{"compound": "SnSiC4P8", "space_group": "P-43m, no. 215", "method": "PET-OMat-S (machine-learned potential)", "volume of the conventional unit cell [Å³]": 895.0, "number of atoms in the cell": 14, "volume per atom [Å³]": 63.93}
{"compound": "Pb4Ca2Te3Se3", "space_group": "Pmmm, no. 47", "method": "LAK", "unit cell volume [Å³]": 398.7, "number of atoms in the cell": 12}
{"compound": "InNi4Se8", "space_group": "F-43m, no. 216", "method": "r²SCAN", "volume of the unit cell (52 atoms) [Å³]": 1108, "volume per atom [Å³]": 21.31}
{"compound": "Fe2P2O7", "space_group": "C2/m", "method": "r²SCAN", "unit cell volume [Å³]": 241.3, "number of formula units Z": 2}
{"compound": "Ga3InSbAs3", "space_group": "Pm, no. 6", "method": "MACE-MPA-0 (machine-learned potential)", "cell volume (8 atoms) [Å³]": 214.0, "volume per atom [Å³]": 26.76}
{"compound": "L12 Pd3Fe", "space_group": "Pm-3m, no. 221", "method": "PET-OMat-S (machine-learned potential)", "cell volume V [Å³]": 58.75, "number of atoms in the cell": 4}
{"compound": "HfSiO4", "space_group": "F-43m, no. 216", "method": "MACE-MPA-0+D3(BJ) (machine-learned potential)", "conventional cell volume [Å³]": 558.2, "number of formula units Z": 4}
{"compound": "CdCs2Se2O6", "space_group": "R-3m, no. 166", "method": "SevenNet-0+D3(BJ) (machine-learned potential)", "unit cell volume (hexagonal axes, Z = 3) [Å³]": 622.1}
{"compound": "Ga2CS", "space_group": "R3m, no. 160", "method": "GGA-PBE", "volume of the unit cell (hexagonal axes) [Å³]": 200.7, "number of formula units Z": 3}
{"compound": "Pu7SiCl12", "space_group": "R-3", "method": "r2SCAN+U", "unit cell volume (hexagonal axes) [Å³]": 1949, "number of atoms in the cell": 60}
{"compound": "CSiO4", "space_group": "P-3m1, no. 164", "method": "MACE-MPA-0 (machine-learned potential)", "cell volume V [Å³]": 165.2, "number of atoms in the cell": 12}
{"compound": "Mg2LiTlSe4", "space_group": "Cm", "method": "r²SCAN", "conventional cell volume [Å³]": 429.0, "number of atoms in the cell": 16}
{"compound": "Sn2Fe", "space_group": "I4/mcm, no. 140", "method": "r²SCAN", "remark": "not the ground state", "unit cell volume [Å³]": 231.9, "number of atoms in the cell": 12}
{"compound": "Mg2Ag7Zn2", "space_group": "Imm2", "method": "r²SCAN", "cell volume [Å³]": 379.9, "number of atoms in the cell": 22, "volume per atom [Å³]": 17.27}
{"compound": "In2NiCa8", "space_group": "C2/m, no. 12", "method": "r²SCAN", "conventional cell volume (Z = 2) [Å³]": 692.8}
{"compound": "AgCsBr2", "space_group": "P4/nmm, no. 129", "method": "PET-OMAD-S (machine-learned potential)", "cell volume (8 atoms) [Å³]": 272.3, "volume per atom [Å³]": 34.04}